Crystal  Symmetry  Theory  Result
Cu2BiSbS4  P21/m  PBE+D4  volume of the unit cell 338.3 Å³; number of atoms in the cell 16; volume per atom 21.15 Å³
LiOH  R3m  r²SCAN  volume of the unit cell (hexagonal axes, 9 atoms) 68.40 Å³; volume per atom 7.600 Å³
Tl2CdBr4  P4_2/mcm  r²SCAN  volume of the unit cell 484.4 Å³; number of atoms in the cell 14; volume per atom 34.60 Å³
SrCdS2  P6_3mc  r²SCAN  volume of the unit cell (Z = 2) 216.8 Å³; volume per atom 27.10 Å³